Computed values

r2SCAN meta-GGA run on AlGaCa2O5 in Ima2 finished: ε_inf = 3.40, frequency of the softest optical mode at the Brillouin-zone center = 103 1/cm, maximum zone-center phonon frequency with LO-TO splitting = 893 1/cm
r²SCAN+rVV10 run on CdMgTe2 in Pm finished: mean Bader atomic volume of magnesium = 7.3 Å³, mean Bader atomic volume of cadmium = 24.2 Å³, mean Bader atomic volume of tellurium = 52.5 Å³